- Pt₂BaO₆ [P-31m, #162]: r2SCAN total magnetic moment 0.00 μB per formula unit
- PtGaAl [P4/nmm]: r2SCAN total magnetic moment 0.00 μB per formula unit
- LiSc2Ag [F-43m]: r2SCAN total magnetic moment 0.00 μB per formula unit
- SbOF₃ [P-1, #2]: r2SCAN+D4 total magnetic moment 0.00 μB per formula unit
- Zr3NbAl2 [P-3m1]: r2SCAN total magnetic moment 0.00 μB per formula unit
- CuC₄N₃ [Ima2, #46]: r2SCAN+D4 total magnetic moment 0.00 μB per formula unit
- MoF₃ [R-3c, #167]: r2SCAN+U total magnetic moment 0.00 μB per formula unit
- Co₄Fe₅ [I4/mmm, #139]: r2SCAN total magnetic moment 21.5 μB per formula unit
- Mn3Al2VO8 [C2/m]: r2SCAN (remark: another spin order may be lower) total magnetic moment 3.60 μB per formula unit
- V₂Cu₃Rb₂S₈ [C2, #5]: r2SCAN total magnetic moment 0.00 μB per formula unit
- Co₂SrCO [Fmmm, #69]: RPBE total magnetic moment 0.14 μB per formula unit
- Fe2CoGe [P4/mmm]: HSE03 total magnetic moment 8.03 μB per formula unit
- cubic WNiSr₂O₆ [Fm-3m, #225]: mBJ (remark: other calculations of this phase find no net moment) total magnetic moment 2.0 μB per formula unit
- Eu2H2O [P-3m1]: r2SCAN total magnetic moment 14.0 μB per formula unit
- TiLa₃O₆ [Pm, #6]: PBEsol+U (remark: another spin order may be lower) total magnetic moment 1.0 μB per formula unit
- CaSO4 [I-42m]: r2SCAN+rVV10 total magnetic moment 0.00 μB per formula unit
- Ca2BiCl [I41/amd]: r2SCAN total magnetic moment 0.00 μB per formula unit
- OsMn₂Si [F-43m, #216]: LDA (remark: not the ground state; doubtful) total magnetic moment 2.01 μB per formula unit
- Pt₃Co [Cmmm, #65]: HISS total magnetic moment 3.43 μB per formula unit
- PdSrGe [P2₁3, #198]: PBE total magnetic moment 0.00 μB per formula unit
- SnTc₂W [Fm-3m, #225]: r2SCAN total magnetic moment 0.00 μB per formula unit
- Na4Sn3S8 [P-4]: r2SCAN total magnetic moment 0.00 μB per formula unit
- ZrMnCu₂Te₄ [Fmm2, #42]: DD-PBE0 total magnetic moment 0.00 μB per formula unit
- W3MoC4 [Imm2]: r2SCAN total magnetic moment 0.00 μB per formula unit
- ZnCdMgTeO₆ [Pna2₁, #33]: r2SCAN+rVV10 total magnetic moment 0.00 μB per formula unit
- Ca2Pt12Si7 [P-3]: r2SCAN total magnetic moment 0.00 μB per formula unit
- Hg₃Tl₂Ge₂Te₈ [P222, #16]: r2SCAN+rVV10 total magnetic moment 0.00 μB per formula unit
- Mn₂NaCsAs₂ [P4/nmm, #129]: r2SCAN total magnetic moment 0.00 μB per formula unit
- Rb2Mn3PdO6 [R3m]: PBE+U (remark: another spin order may be lower) total magnetic moment 13.00 μB per formula unit
- MgZnHf2N4 [Pm]: r2SCAN total magnetic moment 0.00 μB per formula unit
- Zn2Sn2AsP3 [C2]: r2SCANh total magnetic moment 0.00 μB per formula unit
- MoMgBa₂O₆ [Fm-3m, #225]: r2SCAN+rVV10 total magnetic moment 0.00 μB per formula unit